Calculated properties

compound  symmetry  system  functional  remark  result
Cs<sub>4</sub>RbCuO<sub>2</sub>Se  P4/mmm, tetragonal  -  r2SCAN+rVV10  -  cell volume per atom 34 Å³ per atom
CaPd<sub>2</sub>InGa  P4/nmm, tetragonal  -  r2SCAN  -  shear modulus G 15.7 GPa; E 44.4 GPa; lateral contraction ratio ν 0.41; ρ 7.13 g/cm^3; hydrostatic bulk modulus 84.0 GPa; Ranganathan–Ostoja-Starzewski anisotropy index 0.81
BiSb2As  R3m  -  r2SCAN+rVV10  -  main component V<sub>zz</sub> of the EFG tensor at Bi -3.70 ×10²¹ V/m²; η of the EFG at Bi 0.00; Bi NQCC (absolute value) 37.7 MHz; maximum bismuth nuclear quadrupole resonance (NQR) frequency 6.29 MHz; main component V<sub>zz</sub> of the EFG tensor at As -4.99 ×10²¹ V/m²; η of the EFG at As 0.00
Li2GaBSe4  I-4  -  PBEsol  -  wavenumber of the lowest-lying optical phonon at the Brillouin zone centre (negative if imaginary) 72.02 1/cm; average high-frequency dielectric constant 6.234; static refractive index n(0) averaged over directions 2.497; birefringence n<sub>∥</sub> − n<sub>⊥</sub> relative to the optic axis 0.078
Cd<sub>2</sub>Pt<sub>2</sub>SiGe  Pmc2<sub>1</sub>, orthorhombic  -  PET-OMAD-S (machine-learned potential)  doubtful: it relaxed to a cell whose proportions differ from the given one's by over 8%  cell volume per atom 17 Å³ per atom
TiNi<sub>5</sub>Si  P4/mmm, tetragonal  -  r2SCAN  -  reflectivity (450 nm) 64 %; reflectivity (550 nm) 66 %; reflectivity (633 nm) 65 %; reflectivity (650 nm) 66 %
Hg3ZnS4  P-43m  -  r2SCAN+rVV10 shifted to the HSE06 gap  -  static refractive index n(0) 2.75; ε<sub>∞</sub> 7.56; refractive index at 589 nm 2.80; absorption threshold for vertical transitions at α = 1 μm⁻¹ 1.06 eV; calculated absorption threshold measured from the band-gap energy 0.01 eV; absorption threshold for vertical transitions at α = 10 μm⁻¹ 2.33 eV
amorphous Al<sub>2</sub>O<sub>3</sub>-HfO<sub>2</sub>-La<sub>2</sub>O<sub>3</sub> (molar ratio 44.6:46.2:9.2)  -  -  r2SCAN+rVV10  a learned potential made the glass  mass density 5.831 g/cm^3; E 140.341 GPa; cation coordination number (mean) 5.457; average bond length 2.038 Å; formation energy per atom -3.458 eV per atom
Rb<sub>3</sub>SbS<sub>4</sub>  Pnma, orthorhombic  -  r2SCAN+rVV10  -  S 3p-band center vs. VBM (occupied states) -1.14 eV
(100) Ag<sub>3</sub>Sn<sub>2</sub>Ge<sub>3</sub>P<sub>6</sub> surface  I-43m, cubic  half a plane of Ge termination above 2 Sn  r2SCAN  -  average surface stress (f<sub>xx</sub> + f<sub>yy</sub>)/2 (positive in tension) 2.1 N/m
Ti<sub>3</sub>RuAl<sub>2</sub>N<sub>2</sub>  P3m1, trigonal  -  HISS+SOC  -  density of states within about 0.2 eV of the Fermi energy 0.360 states/eV per atom
hexagonal TaB<sub>2</sub>(0001) deposited on tetragonal AlGaAs<sub>2</sub>(112) [zincblende (110)]  -  -  r2SCAN+rVV10  this method failed a lab check: work of separation  work of separation (WoS) 2.88 J m-2
YCrW2O8  P2/c  -  r2SCAN+U  -  specific heat capacity at constant volume c<sub>V</sub> (T = 298 K) 0.353 J g⁻¹ K⁻¹
Heusler ScNi2Sn  Fm-3m  (111) surface, ending in half a plane of Sc over Ni  r2SCAN  -  outward shift δz of outer Sc atoms with respect to mid-slab -0.14 Å
P63/mmc Nb4AlC3(0001) on Cmcm InPO4(112)  -  -  r2SCAN+rVV10  this method failed a lab check: work of separation  work of separation (WoS) 2.51 J m-2
C<sub>9</sub>H<sub>6</sub>BrNO  P2<sub>1</sub>/c, monoclinic  -  r2SCAN+rVV10  -  ⟨q<sub>Bader</sub>⟩(C) 0.10 e; ⟨q<sub>Bader</sub>⟩(H) 0.10 e; ⟨q<sub>Bader</sub>⟩(O) -0.80 e; ⟨q<sub>Bader</sub>⟩(N) -0.60 e; ⟨q<sub>Bader</sub>⟩(Br) -0.07 e